Simulation summary

Formula; Space group; Case; Method; Remark; Result; measured
Hg3ZnSe4; I-42m; -; PBEsol; -; "arithmetic mean of the Voigt and Reuss shear moduli 17.14 GPa; Hill Young's modulus EH 46.53 GPa; elastic tensor component C11 67.46 GPa; elastic tensor component C12 48.21 GPa; elastic tensor component C13 48.17 GPa; elastic tensor component C33 67.18 GPa"; -
orthorhombic Zn6SSe2Te3; Pmm2; -; PET-OMAD-S (machine-learned potential); -; "arithmetic mean of the Voigt and Reuss shear moduli 25.69 GPa; Hill Young's modulus EH 66.89 GPa; isotropic Poisson ratio (VRH) 0.302; longitudinal wave velocity of the polycrystalline aggregate 4.079 km s⁻¹; speed of sound (shear waves, polycrystal) 2.172 km s⁻¹; θD^el 248.7 K"; -
trigonal InAl5P3N3; P3m1; -; PBEsol; -; "arithmetic mean of the Voigt and Reuss shear moduli 48.69 GPa; Hill Young's modulus EH 127.4 GPa; elastic tensor component C11 176.4 GPa; elastic tensor component C12 72.80 GPa; elastic tensor component C13 65.44 GPa; elastic tensor component C33 246.8 GPa"; -
MgPd2; Fd-3m; -; MACE-MPA-0 (machine-learned potential); -; "arithmetic mean of the Voigt and Reuss shear moduli 38.73 GPa; Hill Young's modulus EH 103.8 GPa; elastic tensor component C11 140.5 GPa; elastic tensor component C12 91.99 GPa; elastic tensor component C44 53.02 GPa; isotropic Poisson ratio (VRH) 0.340"; -
tetragonal Ca-Ag-La compound Ca2Ag3La; P4/mmm; -; SevenNet-0 (machine-learned potential); -; "arithmetic mean of the Voigt and Reuss shear moduli 13.94 GPa; Hill Young's modulus EH 37.44 GPa; elastic tensor component C11 54.40 GPa; elastic tensor component C12 31.66 GPa; elastic tensor component C13 31.76 GPa; elastic tensor component C33 59.04 GPa"; -
cubic W-Ga compound WGa12; Im-3; -; SevenNet-l3i5 (machine-learned potential); -; "arithmetic mean of the Voigt and Reuss shear moduli 10.29 GPa; Hill Young's modulus EH 29.05 GPa; elastic tensor component C11 65.96 GPa; elastic tensor component C12 49.98 GPa; elastic tensor component C44 12.18 GPa; isotropic Poisson ratio (VRH) 0.412"; -
diamond (C); -; -; r2SCAN; -; "arithmetic mean of the Voigt and Reuss shear moduli 546.5 GPa; Hill Young's modulus EH 1167 GPa; elastic tensor component C11 1108 GPa; elastic tensor component C12 121.4 GPa; elastic tensor component C44 585.0 GPa"; shear modulus = 530.6 GPa (diamond, 300 K), Young's modulus = 1200 GPa (diamond, 298 K), C11 = 1040 GPa (diamond, single crystal, 298 K), C12 = 125.2 GPa (diamond), C44 = 576 GPa (cubic, single crystal)
rhombohedral hafnium tungsten carbide (HfW2C2); R-3m; -; PET-MAD-S 1.6 (machine-learned potential); -; "arithmetic mean of the Voigt and Reuss shear moduli 142.3 GPa; Hill Young's modulus EH 363.8 GPa; elastic tensor component C11 438.2 GPa; elastic tensor component C12 183.3 GPa; elastic tensor component C13 194.3 GPa; elastic tensor component C33 441.8 GPa"; -
Ru3CdAl4; Pmmm; -; PET-MAD-S 1.6 (machine-learned potential); -; "arithmetic mean of the Voigt and Reuss shear moduli 99.61 GPa; Hill Young's modulus EH 248.9 GPa; isotropic Poisson ratio (VRH) 0.249; longitudinal wave velocity of the polycrystalline aggregate 6.239 km s⁻¹; speed of sound (shear waves, polycrystal) 3.606 km s⁻¹; θD^el 492.3 K"; -
trigonal titanium cobalt palladium silicide (TiCo2PdSi5); P3m1; -; PET-OMat-S (machine-learned potential); -; "arithmetic mean of the Voigt and Reuss shear moduli 46.21 GPa; Hill Young's modulus EH 125.7 GPa; elastic tensor component C11 210.5 GPa; elastic tensor component C12 119.2 GPa; elastic tensor component C13 126.2 GPa; elastic tensor component C33 189.5 GPa"; -
Mg5La2Y; I4/mmm; -; PET-MAD-S 1.6 (machine-learned potential); -; "arithmetic mean of the Voigt and Reuss shear moduli 16.93 GPa; Hill Young's modulus EH 42.99 GPa; isotropic Poisson ratio (VRH) 0.270; longitudinal wave velocity of the polycrystalline aggregate 3.852 km s⁻¹; speed of sound (shear waves, polycrystal) 2.164 km s⁻¹; θD^el 236.0 K"; -
K2AlF6; P-3m1; at 15 GPa; PET-MAD-S 1.6 (machine-learned potential); -; "arithmetic mean of the Voigt and Reuss shear moduli 39.27 GPa; Hill Young's modulus EH 105.0 GPa; elastic tensor component C11 154.2 GPa; elastic tensor component C12 79.71 GPa; elastic tensor component C13 85.01 GPa; elastic tensor component C33 159.3 GPa"; -
Y2CSe; R-3m; -; PET-OMat-S (machine-learned potential); -; "arithmetic mean of the Voigt and Reuss shear moduli 66.64 GPa; Hill Young's modulus EH 161.5 GPa; isotropic Poisson ratio (VRH) 0.212; longitudinal wave velocity of the polycrystalline aggregate 5.747 km s⁻¹; speed of sound (shear waves, polycrystal) 3.475 km s⁻¹; θD^el 419.8 K"; -
Fe3InSn2; Cmmm; -; PET-OMat-S (machine-learned potential); not the ground state; "arithmetic mean of the Voigt and Reuss shear moduli 55.11 GPa; Hill Young's modulus EH 138.2 GPa; elastic tensor component C11 174.9 GPa; elastic tensor component C12 76.25 GPa; elastic tensor component C13 36.04 GPa; elastic tensor component C33 196.5 GPa"; -
orthorhombic CdZn2STeSe; I212121; -; Stillinger-Weber (force field); -; "arithmetic mean of the Voigt and Reuss shear moduli 20.11 GPa; Hill Young's modulus EH 55.68 GPa; highest Γ-point phonon frequency of the simulation cell 393.8 1/cm; isotropic Poisson ratio (VRH) 0.385; longitudinal wave velocity of the polycrystalline aggregate 4.375 km s⁻¹; speed of sound (shear waves, polycrystal) 1.895 km s⁻¹"; -
monoclinic ordered La3N2Se0.5S0.5; C2/m; -; MACE-MPA-0 (machine-learned potential); -; "arithmetic mean of the Voigt and Reuss shear moduli 46.01 GPa; Hill Young's modulus EH 118.7 GPa; highest Γ-point phonon frequency of the simulation cell 316.9 1/cm; energy of mixing ΔE_mix (reference states: La3N2S and La3N2Se, both in space group P-3m1) 2.834 meV atom⁻¹; isotropic Poisson ratio (VRH) 0.289; longitudinal wave velocity of the polycrystalline aggregate 4.876 km s⁻¹"; -